Within r2SCAN+rVV10, KSnS3 [P-1] is found to have an electric field gradient V_zz at K of 0.72 ×10²¹ V/m², a quadrupole asymmetry parameter for potassium of 0.62, a size of the K NMR quadrupolar coupling C_Q of 1.05 MHz, a position of the highest-frequency peak in the potassium NQR spectrum of 0.558 MHz, an electric field gradient V_zz at Sn of -4.56 ×10²¹ V/m² and a quadrupole asymmetry parameter for tin of 0.41.

Within r²SCAN, CaCuLaNi [No. 38] is found to have an electric field gradient V_zz at Cu of -3.45 ×10²¹ V/m², a quadrupole asymmetry parameter for copper of 0.85, a size of the Cu NMR quadrupolar coupling C_Q of 18.4 MHz and a position of the highest-frequency peak in the copper NQR spectrum of 10.2 MHz.